{"compound": "In2O2ClBr", "space_group": "Pmm2", "method": "G0W0+BSE", "Eb (lowest direct exciton) [eV]": 0.453, "lowest bright exciton energy [eV]": 4.186, "n(589 nm) with excitonic effects": 1.923}
{"compound": "YbRu2Si2", "space_group": "I4/mmm", "method": "DFT-r2SCAN", "free-carrier plasma frequency [eV]": 2.65, "RMS Fermi velocity [×10⁵ m/s]": 1.78, "interconnect figure of merit ρλ [×10⁻¹⁶ Ω m²]": 17.0, "min. plasma freq. [eV]": 2.19, "ħω_p (max) [eV]": 2.85, "ρ × λ (best axis) [×10⁻¹⁶ Ω m²]": 15.2}
{"compound": "RbKS2", "space_group": "P-62m", "method": "r²SCAN+rVV10", "magnetic moment [μB/atom]": 0.00}
{"compound": "alpha-cesium hydrogen difluoride", "method": "DFT-r2SCAN", "remark": "without LO-TO splitting", "highest-frequency Γ mode without LO–TO splitting [cm-1]": 1343}